Simulation summary

| Formula | Symmetry | Theory | Result |
|---|---|---|---|
| 8H-zinc monosulfide | - | r2SCAN | cell volume (Z = 8) 312.8 Å³ |
| cubic CsPbBr3 | Pm-3m | PBEsol+D3 | cell volume 197.5 Å³; number of atoms in the cell 5 |
| ZrAu₂P₂ | P3̄m1 | HSE06 | cell volume (5 atoms) 91.08 Å³ |
| InY₃S₆ | Pnnm | r2SCAN | cell volume 856.0 Å³; number of formula units Z 4; volume per atom 21.40 Å³ |
| GeSi₃O₈ | Cmmm | rigid-ion Morse (force field) | cell volume 206.7 Å³; number of formula units Z 2 |
| ScLaTe₃ | Pnma | BEEF-vdW | cell volume 652.8 Å³; number of atoms in the cell 20 |
| TiPtNiCd | I-4m2 | PBEsol | cell volume (8 atoms) 117.8 Å³ |
| AlYSc₂N₄ | P4/mmm | PET-OMat-S+D3(BJ) (machine-learned potential) | cell volume 92.31 Å³; number of formula units Z 1 |
| Nb4BCTe2 | P-3m1 | SevenNet-0 (machine-learned potential) | cell volume (8 atoms) 134.3 Å³ |
| WCrB₈ | Pmmm | OFR2 | cell volume 80.32 Å³; number of formula units Z 1 |
| Cu4TiS4 | I-42m | r2SCAN | cell volume 319.7 Å³; number of formula units Z 2 |
| ZnRuZrSc | F4̄3m | AM05 | cell volume 273.9 Å³; number of atoms in the cell 16; volume per atom 17.12 Å³ |
| CrV₂TiN₄ | P2/m | PBEsol | cell volume 69.36 Å³; number of atoms in the cell 8 |
| delta-dinickel silicide | - | HSE06 | cell volume (12 atoms) 128.1 Å³ |
| CuAg₇La₈O₁₆ | P1̄ | r²SCANh | cell volume (32 atoms) 613.8 Å³ |
| K5AuO2I2 | Pbam | r2SCAN | cell volume (20 atoms) 558.4 Å³; volume per atom 27.92 Å³ |